monoclinic Mg₂Ir₂Sn (C2/c) | r2SCAN meta-GGA | unscreened plasma energy of free electrons 1.89 eV | least unscreened plasma energy over polarisations 1.31 eV | lowest plasmon 16.23 eV | sunlight absorbed by an opaque piece 49 % | daylight through a 10 nm film 26 % | width of hyperbolic range 0.00 eV